Simulation summary

| Crystal | Space group | Functional | Weiss temperature θW [K] |
|---|---|---|---|
| CuHPO3·2H2O | P21/c | r²SCAN+rVV10 | -15 |
| Cs2AgFe3F12 | P-1 | r²SCAN+U | -305 |